- tantalum tungsten molybdenum carbide Ta<sub>2</sub>WMo<sub>2</sub>C<sub>5</sub> (No. 156): DFT (r2SCAN) lattice constant a 2.960 Å, cell length c 14.23 Å, mass density 12.27 g cm⁻³, mean nearest-neighbour (NN) spacing 2.203 Å
- intermetallic Pt<sub>2</sub>Al<sub>3</sub> (No. 194), pressurized to 6 GPa: DFT (r2SCAN) lattice constant a 3.853 Å, cell length c 12.70 Å, mass density 9.584 g cm⁻³, mean nearest-neighbour (NN) spacing 2.481 Å [measured: Pt2Al3 (phase not stated) at ambient pressure: density 9.862 g/cm³ (phase stable below 1794 K, X-ray)]